Computed values

Formula & Symmetry & Case & Functional & Remark & Energy of cleavage [J/m^2] \\
\hline
trigonal MoSSe & #164 & 2D form, 3 monolayers & PBE+D3(BJ) & - & 0.57 \\
1T-HfS$_{2}$ & #164 & 2D form, 3 monolayers & rev-vdW-DF2 & - & 0.33 \\
CdI2-type SnSe$_{2}$ & - & 2D form, 2 monolayers & PBE+D3(BJ) & - & 0.37 \\
monoclinic Sb$_{2}$S$_{3}$ & #12 & 2D form, layer count 1 & DFT (LDA) & - & 0.18 \\
ε-GaSe & - & 2D form, 4 monolayers & PET-MAD-S 1.6+D3(BJ) (machine-learned potential) & - & 0.31 \\
NbWN2Cl2 & Cm & sheet, 1 layer & PBE+D3(BJ) & - & 0.57 \\
monoclinic HfSnS$_{3}$Se & #8 & 2D form, layer count 1 & rev-vdW-DF2 & - & 0.35 \\
alpha-SnO & - & 2D form, 2 monolayers & optB88-vdW & - & 0.38 \\
1T-TaSe$_{2}$ & #164 & 2D form, layer count 1 & optB88-vdW & - & 0.43 \\
monoclinic Sb$_{4}$SeTe$_{5}$ & #12 & 2D form, layer count 1 & PBE+D3(BJ) & - & 0.46 \\
GeSb2Se4 & R3m & sheet, 1 layer & rev-vdW-DF2 & doubtful & 0.35 \\
rhombohedral CdCl$_{2}$ & #166 & 2D form, 4 monolayers & r2SCAN+D4 & - & 0.16 \\